Simulation summary

Compound & Symmetry & Functional & Density of states at the Fermi level [per eV per atom] \\
\hline
monoclinic AgIrCa4 & #15 & DFT (r2SCAN) & 0.53 \\
orthorhombic PtRhNiZr & #47 & DFT (r2SCAN) & 0.47 \\
monoclinic SnBF4 & #14 & DFT (r2SCAN) & 0.010 \\
tetragonal Sn3In4AgBa2 & #115 & DFT (r2SCAN) & 0.37 \\
orthorhombic Al2MnZr & #63 & DFT (r2SCAN) & 0.28 \\
Mg3TiPt2 & Fd-3m & DFT (r2SCAN) & 0.48 \\
tetragonal Ni4CaSi4 & #87 & DFT (r2SCAN) & 0.16 \\
tetragonal Sn4InMg3Sr2 & #115 & DFT (r2SCAN) & 0.18 \\
tetragonal Zn5Y4Ca & #123 & DFT (r2SCAN) & 0.81 \\
tetragonal Pt4TiY2Si3 & #115 & DFT (r2SCAN) & 0.75 \\
hexagonal AlScSi & #189 & DFT (r2SCAN) & 0.38 \\
MgNi2Ge & P63/mmc & DFT (r2SCAN) & 0.56 \\
orthorhombic Ga6Mg2Ba & #71 & DFT (r2SCAN) & 0.28 \\
La4NiGa12 & Im-3m & DFT (r2SCAN) & 0.21 \\
Sc6SnSe5 & C2/m & DFT (r2SCAN) & 0.52 \\
orthorhombic AlEr & #57 & DFT (r2SCAN) & 0.60 \\
orthorhombic RuCoMn6 & #65 & DFT (r2SCAN) & 0.35 \\
monoclinic NbZrLaN3 & #11 & DFT (r2SCAN) & 0.32 \\
orthorhombic Sn3AgY & #57 & DFT (r2SCAN) & 0.43 \\
tetragonal PdLiH & #123 & DFT (r2SCAN) & 0.14 \\
hexagonal Sn2Al3NiCa3 & #189 & DFT (r2SCAN) & 0.32 \\
cubic Co6Nb3Si2 & #229 & DFT (r2SCAN) & 0.76 \\
cubic InAgScCa & #216 & DFT (r2SCAN) & 0.58 \\
hexagonal Al3WSc2 & #194 & DFT (r2SCAN) & 0.48 \\